{"compound": "tetragonal La2Se4Sr", "space_group": "I-42d, #122", "system": "at T = 600 K", "method": "r2SCAN+rVV10", "cubic forces at classical thermal displacements percent of harmonic": 22, "four phonon percent of heat carrying phonons scattering": 12, "tunnelling percent of conductivity": 26}
{"compound": "rutile F2Mg", "space_group": "P42/mnm, #136", "system": "at T = 300 K", "method": "r2SCAN", "cubic forces at classical thermal displacements percent of harmonic": 18, "four phonon percent of heat carrying phonons scattering": 8, "tunnelling percent of conductivity": 2}
{"compound": "BaSm2S4", "space_group": "Pnma", "system": "at 300 K", "method": "r2SCAN+rVV10", "cubic forces at classical thermal displacements percent of harmonic": 18, "four phonon percent of heat carrying phonons scattering": 5, "tunnelling percent of conductivity": 6}
{"compound": "4H-Ag", "space_group": "P63/mmc", "system": "at 300 K", "method": "r2SCAN", "cubic forces at classical thermal displacements percent of harmonic": 25, "four phonon percent of heat carrying phonons scattering": 20, "tunnelling percent of conductivity": 5}
{"compound": "tetragonal Cu2O4Zn", "space_group": "I41/amd, #141", "system": "at T = 300 K", "method": "r2SCAN", "cubic forces at classical thermal displacements percent of harmonic": 17, "four phonon percent of heat carrying phonons scattering": 7, "tunnelling percent of conductivity": 2}
{"compound": "tetragonal AsO8Sc2V", "space_group": "I-4m2, #119", "system": "at T = 300 K", "method": "r2SCAN", "cubic forces at classical thermal displacements percent of harmonic": 14, "four phonon percent of heat carrying phonons scattering": 11, "tunnelling percent of conductivity": 16}
{"compound": "cubic GaSi23", "space_group": "Pm-3n, #223", "system": "at T = 600 K", "method": "r2SCAN", "cubic forces at classical thermal displacements percent of harmonic": 24, "four phonon percent of heat carrying phonons scattering": 29, "tunnelling percent of conductivity": 25}
{"compound": "rhombohedral HgMg4S5", "space_group": "R3m, #160", "system": "at T = 300 K", "method": "r2SCAN", "cubic forces at classical thermal displacements percent of harmonic": 23, "four phonon percent of heat carrying phonons scattering": 20, "tunnelling percent of conductivity": 4}
{"compound": "monoclinic GeNaO5Sb", "space_group": "C2/c, #15", "system": "at T = 600 K", "method": "r2SCAN", "cubic forces at classical thermal displacements percent of harmonic": 21, "four phonon percent of heat carrying phonons scattering": 32, "tunnelling percent of conductivity": 32}
{"compound": "triclinic InPS2Se2", "space_group": "P1, #1", "system": "at T = 600 K", "method": "r2SCAN+rVV10", "cubic forces at classical thermal displacements percent of harmonic": 23, "four phonon percent of heat carrying phonons scattering": 21, "tunnelling percent of conductivity": 5}
{"compound": "tetragonal La2O5S2Zr2", "space_group": "I4/mmm, #139", "system": "at T = 300 K", "method": "r2SCAN", "cubic forces at classical thermal displacements percent of harmonic": 15, "four phonon percent of heat carrying phonons scattering": 5, "tunnelling percent of conductivity": 3}
{"compound": "NbP4O12", "space_group": "C2/c", "system": "at 300 K", "method": "r2SCAN", "cubic forces at classical thermal displacements percent of harmonic": 13}
{"compound": "triclinic CaFe2O14P4", "space_group": "P-1, #2", "system": "at T = 600 K", "method": "r2SCAN+U", "cubic forces at classical thermal displacements percent of harmonic": 19, "four phonon percent of heat carrying phonons scattering": 26, "tunnelling percent of conductivity": 44}
{"compound": "monoclinic NbO2", "space_group": "C2, #5", "system": "at T = 300 K", "method": "r2SCAN", "cubic forces at classical thermal displacements percent of harmonic": 16, "four phonon percent of heat carrying phonons scattering": 4, "tunnelling percent of conductivity": 4}
{"compound": "alpha-O3Rh2", "system": "at T = 300 K", "method": "r2SCAN", "cubic forces at classical thermal displacements percent of harmonic": 12, "four phonon percent of heat carrying phonons scattering": 2, "tunnelling percent of conductivity": 0.00}
{"compound": "Sr2CoUO6", "space_group": "P21/c", "system": "at 600 K", "method": "r2SCAN+U", "cubic forces at classical thermal displacements percent of harmonic": 20, "four phonon percent of heat carrying phonons scattering": 12, "tunnelling percent of conductivity": 32}
{"compound": "MnIn2TiO6", "space_group": "R3", "system": "at 300 K", "method": "r2SCAN+U", "cubic forces at classical thermal displacements percent of harmonic": 16, "four phonon percent of heat carrying phonons scattering": 6, "tunnelling percent of conductivity": 5}
{"compound": "monoclinic Ge2MgMnO6", "space_group": "C2/c, #15", "system": "at T = 600 K", "method": "r2SCAN+U", "cubic forces at classical thermal displacements percent of harmonic": 22, "four phonon percent of heat carrying phonons scattering": 8, "tunnelling percent of conductivity": 16}
{"compound": "hexagonal O13P3Sr5", "space_group": "P63/m, #176", "system": "at T = 300 K", "method": "r2SCAN", "cubic forces at classical thermal displacements percent of harmonic": 14}
{"compound": "rhombohedral B2O6ScY", "space_group": "R-3, #148", "system": "at T = 300 K", "method": "r2SCAN", "cubic forces at classical thermal displacements percent of harmonic": 14, "four phonon percent of heat carrying phonons scattering": 4, "tunnelling percent of conductivity": 4}
{"compound": "AgHgAsS3", "space_group": "Cc", "system": "at 300 K", "method": "r2SCAN", "cubic forces at classical thermal displacements percent of harmonic": 22, "four phonon percent of heat carrying phonons scattering": 33, "tunnelling percent of conductivity": 39}
{"compound": "D019 MoCo3", "space_group": "P63/mmc", "system": "at 600 K", "method": "r2SCAN", "cubic forces at classical thermal displacements percent of harmonic": 18, "four phonon percent of heat carrying phonons scattering": 17, "tunnelling percent of conductivity": 3}
{"compound": "monoclinic MgMnO6Y2", "space_group": "P21/c, #14", "system": "at T = 600 K", "method": "r2SCAN+U", "cubic forces at classical thermal displacements percent of harmonic": 18, "four phonon percent of heat carrying phonons scattering": 10, "tunnelling percent of conductivity": 17}
{"compound": "trigonal Ca2O3V", "space_group": "P-3m1, #164", "system": "at T = 300 K", "method": "r2SCAN+U", "cubic forces at classical thermal displacements percent of harmonic": 15, "four phonon percent of heat carrying phonons scattering": 7, "tunnelling percent of conductivity": 1}